DFT results

Mg₂Zn₂S₃Te (space group #25) by PBE -> unit-cell volume 191.3 Å³, number of formula units Z 1, volume per atom 23.91 Å³
Ag2CuSiS4 (space group I-4) by r2SCAN -> unit-cell volume (Z = 2) 321.9 Å³
CaNi₂Si (space group #59) by PET-OMat-S (machine-learned potential) -> unit-cell volume (Z = 2) 135.4 Å³
Au3Pd (space group I4/mmm) by EAM (force field) -> unit-cell volume 131.2 Å³, number of formula units Z 2
K₃NbO₈ (space group #121) by PBEsol -> unit-cell volume (24 atoms) 358.3 Å³, volume per atom 14.93 Å³
SrAuBi (space group #194) by PET-OMAD-S (machine-learned potential) -> unit-cell volume 173.3 Å³, number of atoms in the cell 6, volume per atom 28.89 Å³
Cd₃HgS₂Se₂ (space group #160) by HSE06 -> unit-cell volume (hexagonal axes) 655.7 Å³, number of formula units Z 3
K₂TlBr₃ (space group #71) by HSE06 -> unit-cell volume 451.0 Å³, number of formula units Z 2
MgCdAs4 (space group F222) by HSE06 -> unit-cell volume 593.3 Å³, number of formula units Z 4
CuNb3O8 (space group P21/c) by r2SCAN -> unit-cell volume (48 atoms) 554.9 Å³, volume per atom 11.56 Å³
MnAl (space group P4/mmm) by LDA -> unit-cell volume 23.91 Å³, number of formula units Z 1, volume per atom 11.95 Å³
TbPtGe₂ (space group #71) by r2SCAN -> unit-cell volume (Z = 8) 618.2 Å³
rock-salt CdS by LDA -> unit-cell volume (Z = 4) 156.0 Å³
V₅Mo₇ (space group #12) by r2SCAN -> unit-cell volume (Z = 2) 349.4 Å³
CaDyTiNbO₄N₂ (space group #6) by r2SCAN -> unit-cell volume (Z = 2) 237.6 Å³
NaCl-type YbTe by r²SCAN-L -> unit-cell volume 248.2 Å³, number of formula units Z 4
CaMnRhAs₂ (space group #22) by r²SCAN+rVV10 -> unit-cell volume (Z = 4) 344.3 Å³
HfZrTi₂Si₈ (space group #38) by PET-OMat-S (machine-learned potential) -> unit-cell volume 372.2 Å³, number of formula units Z 2
PdNiAu2 (space group P4/mmm) by PBE -> unit-cell volume (Z = 1) 61.91 Å³, volume per atom 15.48 Å³
Ta₂PtAl₃ (space group #156) by r²SCAN-L -> unit-cell volume 98.91 Å³, number of formula units Z 1
Sc5Pt8Al3 (space group Pm-3m) by PBE -> unit-cell volume 268.3 Å³, number of atoms in the cell 16
Fe₄CoPt₃ (space group #139) by EAM (force field) -> unit-cell volume (Z = 2) 197.4 Å³
YCl₃ (space group #194) by r²SCAN+D4 -> unit-cell volume 263.1 Å³, number of formula units Z 2
Hf₂FeB₂ (space group #127) by r2SCAN -> unit-cell volume (Z = 2) 122.0 Å³